First-principles data

SrGa₂Ge₂O₈ in P2₁/c, no. 14, Ga vacancy (V_Ga), 4e Wyckoff site, (x, y, z) = (0.43, 0.08, 0.73) by r2SCAN with HSE06 band edges (remark: further charges may be stable) => no. of unpaired e⁻ (charge +2) 1, no. of unpaired e⁻ (charge +1) 0.00, no. of unpaired e⁻ (charge 0) 1, no. of unpaired e⁻ (charge -1) 0.00, no. of unpaired e⁻ (charge -3) 0.00
Ag₂InGaTe₄ in I-4, no. 82, Eu-on-Ag substitution (Eu_Ag), Wyckoff 2c, x = 0, y = 0.5, z = 0.25 by r2SCAN+rVV10 with HSE06 band edges (remark: further charges may be stable) => no. of unpaired e⁻ (charge +1) 7
WMoSe₄ in Cmm2, no. 35, Mo self-interstitial (Moᵢ) by r2SCAN+rVV10 with HSE06 band edges => no. of unpaired e⁻ (charge +1) 1, no. of unpaired e⁻ (charge 0) 0.00, no. of unpaired e⁻ (charge -1) 1
LiCuO in I4/mmm, no. 139, Cl-on-O substitution (Cl_O) by r2SCAN with HSE06 band edges => no. of unpaired e⁻ (charge +1) 0.00, no. of unpaired e⁻ (charge 0) 1, no. of unpaired e⁻ (charge -1) 0.00